| Compound | Space group | System | Theory | Result |
|---|---|---|---|---|
| La4PoTe5 | #26 | - | hybrid DFT (HSE06) | calculated E_g^dir 0.54 eV; bandgap calculated with spin–orbit coupling (SOC) 0.24 eV |
| K3BP2 | C2/c | (001) surface, ending in K over P, from the bulk band edges | hybrid DFT (HSE06) | surface electron affinity χ 0.21 eV |
| Si2CN4 | #41 | mobile electrons | r2SCAN + SOC | maximum S²σ/τ at room temperature 9.5 ×10¹⁰ W/(m K² s); maximum S²σ/τ at 600 K 30 ×10¹⁰ W/(m K² s); maximum S²σ/τ at 900 K 50 ×10¹⁰ W/(m K² s) |
| C11H9N3O | #2 | - | r2SCAN+rVV10 | number of 2p electrons per nitrogen atom in filled states 3.5; centroid of the occupied N 2p PDOS (E_VBM = 0) -4.55 eV |
| SmRh2Ge2 | I4/mmm | (105) surface | DFT (r2SCAN) | work function φ 3.92 eV |
| Ag5AsSe4 | P1 | - | r2SCAN+rVV10 | CBM effective mass 0.43 m0 |
| CeCdAs2O8 | #119 | - | DFT (r2SCAN) | formation energy relative to the convex hull 4 meV atom⁻¹; cohesive energy per atom 4.77 eV/atom; mass per unit volume 5.49 g/cm^3 |
| GaLaSe2 | #26 | - | hybrid DFT (HSE06) | calculated E_gap 0.97 eV |